Simulation summary

Task: estimate the optB88-vdW result for LuNiPb intermetallic [P63mc, hexagonal] (at 8 GPa).
Answer: theoretical energy gap 0.00 eV

Q: What does WC give for BaP (barium phosphide) [P-6m2, hexagonal]?
A: The theoretical energy gap is 0.47 eV.

Task: estimate the HSE06 result for NbPtSe2Te2 [P-3m1, trigonal].
Answer: theoretical energy gap 0.00 eV

Task: estimate the GW (G0W0 from r2SCAN) result for Ag3AsSe3 [R3c, rhombohedral].
Answer: theoretical energy gap 1.64 eV